Calculated properties

According to PBEsol, Ca3AuN [Pm-3m] has a conventional cell volume of 108.3 Å³ and a number of atoms in the cell of 5. At the PBE level, InAlPAs [Pm] shows a conventional cell volume of 202.7 Å³ and a number of formula units Z of 2. According to r2SCAN, cubic AlPtSi [F-43m, #216] has a conventional cell volume (12 atoms) of 194.9 Å³. At the r2SCAN level, zinc blende AgBr shows a conventional cell volume (Z = 4) of 243.2 Å³ and a volume per atom of 30.40 Å³. At the HSE06 level, dreyerite (BiO4V) shows a conventional cell volume (24 atoms) of 343.2 Å³ and a volume per atom of 14.30 Å³. At the r2SCAN+rVV10 level, cubic I6MgTl4 [Im-3m, #229] shows a conventional cell volume (22 atoms) of 945.8 Å³. According to LDA, rock salt BaSe [Fm-3m, #225] has a conventional cell volume (Z = 4) of 273.7 Å³ and a volume per atom of 34.21 Å³. At the r2SCAN+rVV10 level, cubic FePt [Pm-3m, #221] (remark: not the ground state) shows a conventional cell volume of 28.14 Å³ and a number of atoms in the cell of 2. According to r2SCAN, tetragonal Nb4Rh5Ta [P4/mmm, #123] has a conventional cell volume (10 atoms) of 156.3 Å³. According to HISS, monoclinic SnTe4Tl2Zn2 [C2/m, #12] has a conventional cell volume (18 atoms) of 576.0 Å³. At the r2SCAN level, rhombohedral NTi9 [R-3m, #166] shows a conventional cell volume (hexagonal axes) of 475.8 Å³ and a number of atoms in the cell of 30. At the r2SCAN level, Ba2Zn3Si [Fmmm] shows a conventional cell volume of 1329 Å³, a number of atoms in the cell of 48 and a volume per atom of 27.69 Å³. At the PBE level, monoclinic In2O7Si2 [C2/m, #12] shows a conventional cell volume of 275.1 Å³ and a number of formula units Z of 2. According to PBEsol, monoclinic CGaZr2 [C2/m, #12] has a conventional cell volume of 131.7 Å³ and a number of atoms in the cell of 8. According to rev-vdW-DF2, rhombohedral PTe2Ti2 [R-3m, #166] has a conventional cell volume (hexagonal axes) of 327.2 Å³ and a number of atoms in the cell of 15. According to r2SCAN, trigonal AlSSi2 [P-3m1, #164] has a conventional cell volume of 172.9 Å³, a number of atoms in the cell of 8 and a volume per atom of 21.61 Å³. At the r2SCAN level, tetragonal CaNi2P2 [I4/mmm, #139] shows a conventional cell volume of 140.9 Å³ and a number of formula units Z of 2. According to r2SCAN, RuPt3 [P4/nmm] has a conventional cell volume of 118.7 Å³, a number of formula units Z of 2 and a volume per atom of 14.84 Å³. According to optB88-vdW, rhombohedral GeSc2Se4 [R3m, #160] has a conventional cell volume (hexagonal axes, Z = 3) of 526.6 Å³. According to PBE, YMn2Ni3 [P6/mmm] has a conventional cell volume of 268.7 Å³, a number of atoms in the cell of 18 and a volume per atom of 14.93 Å³. At the PBE level, HgZnS2 [P3m1] shows a conventional cell volume (4 atoms) of 93.70 Å³. According to AM05, MoTiN2 [P-6m2] has a conventional cell volume (Z = 1) of 38.31 Å³ and a volume per atom of 9.576 Å³. At the r2SCAN level, monoclinic O4TiZr [P21/m, #11] (remark: doubtful: the cell's symmetry or starting geometry may have kept it from a lower structure) shows a conventional cell volume of 137.6 Å³ and a number of atoms in the cell of 12. At the r2SCAN level, monoclinic BaO5RaTl2 [Cc, #9] shows a conventional cell volume (36 atoms) of 676.4 Å³. According to SevenNet-0+D3(BJ) (machine-learned potential), tetragonal InO4P [I41/amd, #141] has a conventional cell volume of 269.9 Å³, a number of atoms in the cell of 24 and a volume per atom of 11.24 Å³. At the LDA level, chalcopyrite AgAlS2 [I-42d, #122] shows a conventional cell volume of 321.0 Å³ and a number of atoms in the cell of 16. According to SevenNet-0 (machine-learned potential), NiPd3 [Pm-3m] has a conventional cell volume of 57.58 Å³ and a number of atoms in the cell of 4. According to LDA, tetragonal Bi2O2Se [I4/mmm, #139] has a conventional cell volume of 177.5 Å³ and a number of atoms in the cell of 10. At the r2SCAN level, tetragonal BiGaNi5 [P4/mmm, #123] shows a conventional cell volume (7 atoms) of 94.08 Å³ and a volume per atom of 13.44 Å³. According to optB88-vdW, monoclinic Hf3S6TaTe2 [C2/m, #12] has a conventional cell volume (24 atoms) of 578.5 Å³ and a volume per atom of 24.10 Å³. According to r2SCAN, tetragonal As2Ga4PSb [P-42m, #111] has a conventional cell volume of 188.3 Å³, a number of formula units Z of 1 and a volume per atom of 23.53 Å³. According to LDA, ScInN2 [P4/mmm] has a conventional cell volume (4 atoms) of 46.90 Å³ and a volume per atom of 11.73 Å³.